Computed values

## cubic Ba2 Ga1 Nb1 O6 [Fm-3m, cubic], point defect K_Ba, optimal growth conditions for forming the defect
r2SCAN with HSE06 band edges results
ΔHf (EF = E_VBM + Eg/2): 0.01 eV

## monoclinic Cs3 O6 Pu1 Rb2 [C2/m, monoclinic]
r2SCAN results
Pu atomic magnetic moment μ(Pu): 1.21 Bohr magnetons

## cubic Ba1 Ga1 O6 Sr1 Ta1 [F-43m, cubic]
PBE0 results
static εr: 32

## Cr23C6-type Ni21Al2B6
r2SCAN results
plasma frequency: 2.82 eV
Fermi velocity vF (rms): 2.38 ×10⁵ m/s
resistivity–mean free path product (ρλ): 17.4 ×10⁻¹⁶ Ω m²
charge-current spin polarization Pj: 10 %

## Cu(001) on Mo-ended MoC(0001) (tungsten carbide structure)
r2SCAN+rVV10 results
work of separation: 4.13 J m⁻²
adhesion work (no more than twice the surface energy of the metal): 4.04 J m⁻²
contact angle: 0 deg
interfacial distance: 2.16 angstrom

## cubic Al4 Nb1 Y1 [F-43m, cubic]
r2SCAN results
heat of formation: -0.4 eV per atom

## Ga2Al2N3P [Cmm2], +1.5% biaxial strain in the (001) plane
PET-MAD-S 1.6 (machine-learned potential) results
wavenumber of the lowest-lying optical phonon at the Brillouin zone centre (negative if imaginary): 158.6 cm-1

## Sc3SeI4Cl3 [P3m1]
r2SCAN+rVV10 results
E above hull: 43 meV/atom
atomization energy per atom: 4.15 eV per atom
crystal density: 3.90 g/cm^3
SOC-corrected formation energy: -1.857 eV per atom